First-principles data

1. monoclinic C12H15Cl2NO2S in Cc, No. 9: r²SCAN+rVV10 first-neighbor distance r(H–N) 1.02 Å, first-neighbor distance r(C–H) 1.08 Å, shortest C–C bond length 1.39 Å, first-neighbor distance r(O–S) 1.44 Å, first-neighbor distance r(C–Cl) 1.73 Å
2. monoclinic Ca6Sb2AsP in P2_1/c, No. 14: r²SCAN+rVV10 first-neighbor distance r(Ca–P) 2.79 Å, first-neighbor distance r(Ca–As) 2.84 Å, first-neighbor distance r(Ca–Sb) 3.14 Å
3. rhombohedral CsLiPb2Br6 in R3, No. 146: r²SCAN+rVV10 first-neighbor distance r(Li–Br) 2.77 Å, first-neighbor distance r(Pb–Br) 2.94 Å, first-neighbor distance r(Cs–Br) 3.47 Å
4. Sc4MgPdAl2 in R-3m: DFT-r2SCAN first-neighbor distance r(Sc–Pd) 2.77 Å, first-neighbor distance r(Sc–Al) 2.87 Å, first-neighbor distance r(Sc–Mg) 3.02 Å
5. hexagonal Ti4AlC2As in P-6m2, No. 187: DFT-r2SCAN first-neighbor distance r(Ti–C) 2.13 Å, first-neighbor distance r(Ti–As) 2.63 Å, first-neighbor distance r(Ti–Al) 2.89 Å
6. cubic TiNb3N4 in Pm-3m, No. 221: DFT-r2SCAN first-neighbor distance r(Nb–N) 2.19 Å, first-neighbor distance r(Ti–N) 2.19 Å
7. CsMnS2 in C2/m: r²SCAN+rVV10 first-neighbor distance r(Mn–S) 2.25 Å, first-neighbor distance r(Cs–S) 3.50 Å
8. triclinic C36H38 in P-1, No. 2: r²SCAN+rVV10 first-neighbor distance r(C–H) 1.08 Å, shortest C–C bond length 1.21 Å
9. orthorhombic USiPO in Pmc2_1, No. 26: DFT-r2SCAN first-neighbor distance r(Si–O) 1.70 Å, first-neighbor distance r(U–O) 2.29 Å, first-neighbor distance r(Si–P) 2.32 Å
10. monoclinic BaZnFeF7 in P2_1/c, No. 14: r²SCAN+U first-neighbor distance r(Fe–F) 1.89 Å, first-neighbor distance r(Zn–F) 1.91 Å, first-neighbor distance r(Ba–F) 2.62 Å
11. monoclinic Ti2CuGa3 in Cm, No. 8: DFT-r2SCAN first-neighbor distance r(Cu–Ga) 2.36 Å, shortest Ga–Ga bond length 2.46 Å, first-neighbor distance r(Ti–Ga) 2.75 Å
12. trigonal PdSnF6 in P-31c, No. 163: DFT-r2SCAN first-neighbor distance r(Sn–F) 1.98 Å, first-neighbor distance r(Pd–F) 2.18 Å